Calculated properties

Al2Pt3Zr (P63/mmc) was studied in r²SCAN, where its permittivity at 633 nm (ε1) equals 5.8 and its permittivity at 633 nm (ε2) equals 13.